Computed values

Task: estimate the r2SCAN result for ordered CoGa0.5Al0.5 (space group P4/mmm).
Answer: size of the Ga NMR quadrupolar coupling C_Q 2.68 MHz, highest Ga NQR frequency 1.34 MHz, V_zz(Al) -0.66 ×10²¹ V/m², EFG asymmetry parameter η at the Al site 0.00, size of the Al NMR quadrupolar coupling C_Q 2.34 MHz and highest Al NQR frequency 0.701 MHz

Q: What does r2SCAN give for TiRuSb (space group Pnma)?
A: The size of the Ru NMR quadrupolar coupling C_Q is 45.1 MHz, the highest Ru NQR frequency is 12.3 MHz, the V_zz(Sb) is -2.76 ×10²¹ V/m², the EFG asymmetry parameter η at the Sb site is 0.21, the size of the Sb NMR quadrupolar coupling C_Q is 36.2 MHz and the highest Sb NQR frequency is 10.8 MHz.

Q: What does r2SCAN give for Ca2Cu3Si (space group R-3m)?
A: The size of the Cu NMR quadrupolar coupling C_Q is 13.8 MHz, the highest Cu NQR frequency is 6.89 MHz, the V_zz(Si) is 3.03 ×10²¹ V/m² and the EFG asymmetry parameter η at the Si site is 0.00.

Task: estimate the r2SCAN+rVV10 result for C12H14N2O4SZn (space group P-1).
Answer: size of the S NMR quadrupolar coupling C_Q 35.4 MHz and highest S NQR frequency 17.7 MHz

Task: estimate the r2SCAN result for SrNiAgGe2 (space group I-4m2).
Answer: size of the Ni NMR quadrupolar coupling C_Q 0.979 MHz, highest Ni NQR frequency 0.489 MHz, V_zz(Ag) 2.60 ×10²¹ V/m², EFG asymmetry parameter η at the Ag site 0.00, V_zz(Ge) 7.10 ×10²¹ V/m² and EFG asymmetry parameter η at the Ge site 0.36

Task: estimate the r2SCAN result for CuMnSTe (space group R3m).
Answer: size of the S NMR quadrupolar coupling C_Q 2.08 MHz and highest S NQR frequency 1.05 MHz

Task: estimate the r2SCAN result for Ca2La3Ni2 (space group C2/m).
Answer: size of the Ni NMR quadrupolar coupling C_Q 11.5 MHz and highest Ni NQR frequency 6.30 MHz

Q: What does r2SCAN+rVV10 give for CaZn3Sb3 (space group P63/m)?
A: The size of the Zn NMR quadrupolar coupling C_Q is 3.11 MHz, the highest Zn NQR frequency is 0.900 MHz, the V_zz(Sb) is 5.05 ×10²¹ V/m², the EFG asymmetry parameter η at the Sb site is 0.60, the size of the Sb NMR quadrupolar coupling C_Q is 66.3 MHz and the highest Sb NQR frequency is 18.7 MHz.

Task: estimate the r2SCAN result for AlPt2SbZr2 (space group I-42d).
Answer: size of the Al NMR quadrupolar coupling C_Q 0.331 MHz, highest Al NQR frequency 0.099 MHz, V_zz(Sb) 1.03 ×10²¹ V/m², EFG asymmetry parameter η at the Sb site 0.00, size of the Sb NMR quadrupolar coupling C_Q 13.5 MHz and highest Sb NQR frequency 4.06 MHz

Task: estimate the r2SCAN result for O21P6RuTa2 (space group P2_1/c).
Answer: size of the Ta NMR quadrupolar coupling C_Q 377 MHz and highest Ta NQR frequency 74.0 MHz

Q: What does r2SCAN give for MoNb2Ta (space group P4/mmm)?
A: The size of the Nb NMR quadrupolar coupling C_Q is 4.42 MHz, the highest Nb NQR frequency is 0.737 MHz, the V_zz(Mo) is -1.79 ×10²¹ V/m², the EFG asymmetry parameter η at the Mo site is 0.00, the size of the Mo NMR quadrupolar coupling C_Q is 0.954 MHz and the highest Mo NQR frequency is 0.286 MHz.

Task: estimate the r2SCAN+U+rVV10 result for KBaMnBr5 (space group C2/c).
Answer: size of the Ba NMR quadrupolar coupling C_Q 50.8 MHz, highest Ba NQR frequency 26.6 MHz, V_zz(Mn) 1.00 ×10²¹ V/m², EFG asymmetry parameter η at the Mn site 0.04, size of the Mn NMR quadrupolar coupling C_Q 7.96 MHz and highest Mn NQR frequency 2.39 MHz

Q: What does r2SCAN+U give for Bi4Mn2Nb4O23Sr4 (space group C2/m)?
A: The size of the Bi NMR quadrupolar coupling C_Q is 406 MHz, the highest Bi NQR frequency is 67.4 MHz, the V_zz(Mn) is 5.56 ×10²¹ V/m², the EFG asymmetry parameter η at the Mn site is 0.97, the size of the Mn NMR quadrupolar coupling C_Q is 44.3 MHz and the highest Mn NQR frequency is 11.8 MHz.

Task: estimate the r2SCAN result for CoGeMo (space group Pnma).
Answer: size of the Co NMR quadrupolar coupling C_Q 15.3 MHz, highest Co NQR frequency 3.24 MHz, V_zz(Ge) -1.91 ×10²¹ V/m², EFG asymmetry parameter η at the Ge site 0.83, size of the Ge NMR quadrupolar coupling C_Q 9.03 MHz and highest Ge NQR frequency 1.42 MHz

Q: What does r2SCAN+U give for MoO4Zr (space group I4_1/amd)?
A: The size of the Mo NMR quadrupolar coupling C_Q is 0.904 MHz, the highest Mo NQR frequency is 0.271 MHz, the V_zz(O) is -3.31 ×10²¹ V/m², the EFG asymmetry parameter η at the O site is 0.96, the size of the O NMR quadrupolar coupling C_Q is 2.05 MHz and the highest O NQR frequency is 0.546 MHz.

Task: estimate the r2SCAN result for CaPdO3 (space group R-3).
Answer: size of the O NMR quadrupolar coupling C_Q 8.15 MHz and highest O NQR frequency 2.33 MHz